Calculated properties

Task: estimate the PBEsol with the coupling to phonons result for NaZnSb [#129].
Answer: Sommerfeld constant γ 1.72 mJ/(mol K²)

Q: What does PBEsol with the coupling to phonons give for WOsBe [#46]?
A: The Sommerfeld constant γ is 6.64 mJ/(mol K²).

Task: estimate the PBEsol with the coupling to phonons result for D022 HfGa3 [#139].
Answer: Sommerfeld constant γ 3.04 mJ/(mol K²)

Q: What does PBEsol with the coupling to phonons give for L12 NaPb3?
A: The Sommerfeld constant γ is 11.12 mJ/(mol K²).